orthorhombic ordered SrSe₀.₂₅Te₀.₇₅ (Cmmm) was studied in LDA, where its unit-cell volume (16 atoms) equals 531.3 Å³.
tetragonal YZr₃Cu₂ (P4mm) was studied in r2SCAN, where its unit cell volume equals 122.7 Å³ and its number of atoms in the cell equals 6.
orthorhombic BaLaNS (Pca2₁) was studied in PBEsol, where its unit cell volume (16 atoms) equals 436.0 Å³ and its volume per atom equals 27.25 Å³.
hexagonal ZnIn (P6₃/mmc) was studied in HSE06, where its unit-cell volume (Z = 2) equals 87.17 Å³.